Calculated properties

MACE-MPA-0 (machine-learned potential) gives Cd2MoSiO6 in Fm-3m a unit-cell volume (40 atoms) of 445.9 Å³ and a volume per atom of 11.15 Å³.

r2SCAN predicts that the vanadium mercury boride V$_9$Hg$_2$B$_{16}$ in P$\bar{6}$m2 has a unit-cell volume (27 atoms) of 244.1 Å³.

HSEsol predicts that CuAlSnSe4 in I-4 has a unit-cell volume (14 atoms) of 337.8 Å³.

Tersoff (force field) predicts that cubic AsGa has a unit-cell volume (8 atoms) of 180.6 Å³ and a volume per atom of 22.58 Å³.

PBEsol predicts that the hafnium titanium nitride HfTiN$_2$ in Pmmn has a unit-cell volume of 83.30 Å³ and a number of formula units Z of 2.

r2SCAN predicts that the thallium lead molybdenum oxide Tl$_2$PbMo$_2$O$_8$ in R$\bar{3}$m has a unit-cell volume (hexagonal axes, 39 atoms) of 684.3 Å³.

r2SCAN gives the Fe-Pt compound FePt$_2$ in Cmcm a unit-cell volume (Z = 4) of 174.2 Å³ and a volume per atom of 14.52 Å³.

PBE predicts that the W-Ta-Rh-Al compound WTaRh$_3$Al$_7$ in P312 has a unit-cell volume of 183.1 Å³ and a number of atoms in the cell of 12.